First-principles data

- V$_2$Ru [P-3m1, trigonal]: HSE volume of the unit cell (6 atoms) 77.89 Å³
- AcAgO$_2$ [P6$_3$/mmc, hexagonal]: r²SCAN volume of the unit cell 169.8 Å³, number of formula units Z 2
- Ag$_2$MgGeO$_4$ [I-4, tetragonal]: r²SCAN volume of the unit cell 219.7 Å³, number of formula units Z 2
- MgGe3Se4 [R3m]: r²SCAN+rVV10 volume of the unit cell (hexagonal axes) 528.7 Å³, number of atoms in the cell 24, volume per atom 22.03 Å³